Formula, Symmetry, Theory, Result
tetragonal Sr2AgAu3Ga4, P-4m2, r2SCAN, energy above hull 3 meV/atom; cohesive energy 3.38 eV/atom; states at Fermi level 0.42 per eV per atom; unenhanced Sommerfeld coefficient 9.9 mJ/(mol K²); density 8.94 g/cm³; formation energy with spin-orbit coupling -0.591 eV/atom
hexagonal Zr9Al4O3, P6_3/mmc, r2SCAN, energy above hull 12 meV/atom; cohesive energy 6.01 eV/atom; states at Fermi level 0.70 per eV per atom; unenhanced Sommerfeld coefficient 26.2 mJ/(mol K²); density 5.99 g/cm³
tetragonal TiRh5Zn4, P4/mmm, r2SCAN, energy above hull 38 meV/atom; cohesive energy 4.37 eV/atom; states at Fermi level 0.38 per eV per atom; unenhanced Sommerfeld coefficient 9.0 mJ/(mol K²); density 10.08 g/cm³
rhombohedral CaY2Au4Al, R-3m, r2SCAN, energy above hull 92 meV/atom; cohesive energy 4.25 eV/atom; states at Fermi level 0.47 per eV per atom; unenhanced Sommerfeld coefficient 8.88 mJ/(mol K²); density 10.02 g/cm³; formation energy with spin-orbit coupling -0.818 eV/atom
tetragonal La4Au2N, I4/mmm, r2SCAN, energy above hull 56 meV/atom; cohesive energy 4.84 eV/atom; states at Fermi level 0.79 per eV per atom; unenhanced Sommerfeld coefficient 13.02 mJ/(mol K²); density 8.30 g/cm³; formation energy with spin-orbit coupling -0.956 eV/atom
tetragonal Ti2WCu, P4/mmm, r2SCAN, energy above hull 62 meV/atom; cohesive energy 5.36 eV/atom; states at Fermi level 0.94 per eV per atom; unenhanced Sommerfeld coefficient 8.84 mJ/(mol K²); density 9.39 g/cm³; formation energy with spin-orbit coupling -0.039 eV/atom
tetragonal BaSn2, I4_1/amd, r2SCAN, energy above hull 68 meV/atom; cohesive energy 3.48 eV/atom; states at Fermi level 0.46 per eV per atom; unenhanced Sommerfeld coefficient 3.24 mJ/(mol K²); density 5.69 g/cm³; formation energy with spin-orbit coupling -0.630 eV/atom
TiMnAs, P-62m, r2SCAN, energy above hull 25 meV/atom; cohesive energy 4.33 eV/atom; states at Fermi level 0.52 per eV per atom; unenhanced Sommerfeld coefficient 3.66 mJ/(mol K²); density 6.70 g/cm³
orthorhombic La2NiAu, Pmc2_1, r2SCAN, energy above hull 33 meV/atom; cohesive energy 4.54 eV/atom; states at Fermi level 0.93 per eV per atom; unenhanced Sommerfeld coefficient 8.80 mJ/(mol K²); density 8.74 g/cm³; formation energy with spin-orbit coupling -0.571 eV/atom
monoclinic ScTi2S4, C2/m, r2SCAN, energy above hull 49 meV/atom; cohesive energy 5.41 eV/atom; states at Fermi level 0.42 per eV per atom; unenhanced Sommerfeld coefficient 7.00 mJ/(mol K²); density 3.47 g/cm³
tetragonal LaCoAs2, P4/nmm, r2SCAN, energy above hull 111 meV/atom; cohesive energy 4.51 eV/atom; states at Fermi level 0.52 per eV per atom; unenhanced Sommerfeld coefficient 4.92 mJ/(mol K²); density 7.12 g/cm³
orthorhombic In3Ga11, Immm, r2SCAN, energy above hull 95 meV/atom; cohesive energy 2.65 eV/atom; states at Fermi level 0.39 per eV per atom; unenhanced Sommerfeld coefficient 12.7 mJ/(mol K²); density 6.55 g/cm³
Mn4Pd5Pt, C2/m, r2SCAN, energy above hull 13 meV/atom; cohesive energy 4.43 eV/atom; states at Fermi level 0.34 per eV per atom; unenhanced Sommerfeld coefficient 8.0 mJ/(mol K²); density 10.61 g/cm³; formation energy with spin-orbit coupling -0.517 eV/atom
orthorhombic Ti3Nb2Rh, Cmmm, r2SCAN, energy above hull 57 meV/atom; cohesive energy 5.67 eV/atom; states at Fermi level 1.05 per eV per atom; unenhanced Sommerfeld coefficient 14.88 mJ/(mol K²); density 7.32 g/cm³
tetragonal Sr2RuInN, P4/mmm, r2SCAN, energy above hull 105 meV/atom; cohesive energy 3.88 eV/atom; states at Fermi level 0.37 per eV per atom; unenhanced Sommerfeld coefficient 4.40 mJ/(mol K²); density 5.87 g/cm³
triclinic Fe2Co3Pt, P-1, r2SCAN, energy above hull 128 meV/atom; cohesive energy 4.95 eV/atom; states at Fermi level 0.63 per eV per atom; unenhanced Sommerfeld coefficient 8.88 mJ/(mol K²); density 11.02 g/cm³; formation energy with spin-orbit coupling -0.083 eV/atom